Computed values

formula; symmetry; method; result
rutile O₂Ti; P4₂/mnm, no. 136; MS-B86bl; "unit cell volume (Z = 2) 64.09 Å³; volume per atom 10.68 Å³"
In2SSe2; I41md; GGA-PBEsol; unit cell volume (20 atoms) 663.3 Å³
AlCoNi; P3m1, no. 156; EAM (force field); unit cell volume (Z = 2) 75.70 Å³
BaGe; Cmcm, no. 63; GGA-PBEsol; "unit cell volume 253.6 Å³; number of atoms in the cell 8; volume per atom 31.70 Å³"
Mg2CdZnO4; Cm; MACE-MPA-0 (machine-learned potential); unit cell volume (16 atoms) 213.2 Å³
ordered InP₀.₇₅Sb₀.₂₅; Pmm2, no. 25; HSE12s; "unit cell volume 221.5 Å³; number of atoms in the cell 8"
berlinite (AlO₄P); P3₂21, no. 154; rSCAN; "unit cell volume 231.9 Å³; number of formula units Z 3; volume per atom 12.88 Å³"
Ca₄Nb₂O₉; P1̄, no. 2; r²SCAN; unit cell volume (60 atoms) 769.8 Å³